{"formula": "RbLiSnCl6", "sg": "P312", "xc": "PET-OMat-S (machine-learned potential)", "unit cell volume (Z = 1) [Å³]": 281.7}